Computed values

BiP3O9 (C2221); r2SCAN; crystallographic density Dx 4.26 g/cc
monoclinic Ce3EuErN5 (P2_1/m, #11); r2SCAN; crystallographic density Dx 8.47 g/cc; decomposition energy ΔEd (compound minus competing phases) 15 meV per atom; DOS at the Fermi level 0.76 per eV per atom
Fe2Si (P-3m1); r2SCAN; crystallographic density Dx 7.35 g/cc; decomposition energy ΔEd (compound minus competing phases) 28 meV per atom; cohesive energy (E_coh) 4.87 eV atom⁻¹; DOS at the Fermi level 0.27 per eV per atom; vs experimental value: Fe2Si (phase not stated): density 7 g/cm³
hexagonal Ti4Fe3Zn5 (P-6m2, #187); r2SCAN; crystallographic density Dx 6.70 g/cc; decomposition energy ΔEd (compound minus competing phases) 27 meV per atom; cohesive energy (E_coh) 3.58 eV atom⁻¹; DOS at the Fermi level 0.54 per eV per atom
tetragonal SmPdGa3 (I-4m2, #119); r2SCAN; crystallographic density Dx 8.32 g/cc; decomposition energy ΔEd (compound minus competing phases) 30 meV per atom; DOS at the Fermi level 0.35 per eV per atom
nevskite (bismuth monoselenide) (P-3m1, #164); LDA; crystallographic density Dx 8.50 g/cc; decomposition energy ΔEd (compound minus competing phases) 2 meV per atom; DOS at the Fermi level 0.06 per eV per atom; vs experimental value: density 8.31 g/cm³ (nevskite)
B2 HfCo (Pm-3m); r2SCAN; crystallographic density Dx 12.39 g/cc; cohesive energy (E_coh) 5.96 eV atom⁻¹; DOS at the Fermi level 0.378 per eV per atom
Sb–Te–Se glass (16 at.% Sb, 34 at.% Te and 50 at.% Se); r2SCAN+rVV10 (remark: a learned potential made the glass); mass density ρm 5.25 g/cc
LaHBr2 (R3m); vdW-DF-cx; crystallographic density Dx 4.93 g/cc; decomposition energy ΔEd (compound minus competing phases) -42 meV per atom
rhombohedral Ni3Pd2 (R-3m, #166); r2SCAN; crystallographic density Dx 10.23 g/cc; decomposition energy ΔEd (compound minus competing phases) 78 meV per atom; cohesive energy (E_coh) 4.35 eV atom⁻¹; DOS at the Fermi level 0.86 per eV per atom
rhombohedral (H3O)2TeCl6 (R-3, #148); r2SCAN; crystallographic density Dx 2.32 g/cc; decomposition energy ΔEd (compound minus competing phases) 10 meV per atom; cohesive energy (E_coh) 2.84 eV atom⁻¹
rhombohedral Y3Se2SF3 (R32, #155); r2SCAN; crystallographic density Dx 5.322 g/cc; mean distance to the closest neighbouring atom 2.510 Å; cell parameter a 6.844 Å; c-axis length 11.86 Å; mean Se–neighbor distance (12 nearest neighbors) 3.020 Å; mean S–neighbor distance (12 nearest neighbors) 3.014 Å
Bi4Sc4TiSn3O24 (Cmm2); r2SCAN+rVV10; crystallographic density Dx 6.71 g/cc; decomposition energy ΔEd (compound minus competing phases) 35 meV per atom; cohesive energy (E_coh) 5.27 eV atom⁻¹
monoclinic CrTe5 (P2/m, #10); r2SCAN; crystallographic density Dx 6.33 g/cc; decomposition energy ΔEd (compound minus competing phases) 64 meV per atom; cohesive energy (E_coh) 2.60 eV atom⁻¹; DOS at the Fermi level 0.24 per eV per atom
Ge–Te glass (34 at.% Ge and 66 at.% Te); r2SCAN+rVV10 (remark: a learned potential made the glass); mass density ρm 5.46 g/cc
cubic TiWBe2 (Fm-3m, #225); PBEsol; crystallographic density Dx 8.68 g/cc; decomposition energy ΔEd (compound minus competing phases) 324 meV per atom; DOS at the Fermi level 0.95 per eV per atom